With r2SCAN+rVV10, we obtain for Rb₁₀Te₄Se (space group I4/m) an E above hull of 10 meV per atom, a cohesive energy of 2.60 eV per atom, a ρ of 3.27 g/cm³ and a formation energy with SOC of -1.197 eV per atom. Calculations on Ca₂GaSbO₆ (space group P2₁/c) with DFT (r2SCAN) yield an electron effective mass along b of 0.41 m0, an effective electron mass along c* of 0.48 m0 and an electron effective mass along [100] of 0.52 m0. Calculations on K₄Ca₂Cd₂BiSb₃ (space group Fmm2) with PET-MAD-S 1.6 (machine-learned potential) yield an isotropic shear modulus μ (Hill approximation) of 13.44 GPa, a Young's modulus E in the Hill approximation of 33.30 GPa, a Γ-point frequency of the computational cell's topmost phonon branch of 207.4 cm^-1, a mixing enthalpy with respect to P4̄m2 K₂CaCdSb₂ and P4̄m2 K₂CaCdBi₂ of -1.204 meV per atom, a Poisson's ratio (Voigt–Reuss–Hill average) of 0.239 and a polycrystalline longitudinal elastic wave velocity v_l of 3.099 km s⁻¹. With DFT (r2SCAN), we obtain for Ca₂GdO₃ (space group P3̄m1) a magnitude of e²qQ/h at the Gd site of 109 MHz and a highest Gd NQR frequency of 54.8 MHz. Calculations on tI32-BaGe₃ with DFT (r2SCAN) yield an imaginary part of the dielectric constant due to interband transitions at 0.5 eV of 96, an imaginary part of the dielectric constant due to interband transitions at 0.75 eV of 48, an imaginary part of the dielectric constant due to interband transitions at 1 eV of 25, an imaginary part of the dielectric constant due to interband transitions at 1.25 eV of 19, an imaginary part of the dielectric constant due to interband transitions at 1.5 eV of 19 and an imaginary part of the dielectric constant due to interband transitions at 2 eV of 14. With HSE06+D3(BJ), we obtain for Ga₃TeSe₂ (space group Cm) ((001) plane strained biaxially by +0.5%) a volume of 25.6 A^3/atom. With DFT (r2SCAN), we obtain for TiFe₆Ga (space group P4/mmm) a ħω_p of 3.58 eV, a Fermi velocity v_F (rms) of 3.80 ×10⁵ m/s, a ρλ of 16.3 ×10⁻¹⁶ Ω m², an ω_p,min of 3.06 eV, a ħω_p (max) of 3.81 eV and a resistivity scaling figure of merit ρλ for the best axis of 14.0 ×10⁻¹⁶ Ω m². Calculations on C₃H₇NS (space group P2₁2₁2₁) with r2SCAN+rVV10 yield a bandgap pressure coefficient α_P of -83.7 meV/GPa, a calculated dE_g/d ln V of 0.90 eV, a calculated slope of the minimum direct gap vs. ln(V/V_0) of 0.49 eV and a bulk modulus −V(∂P/∂V) of 10.8 GPa.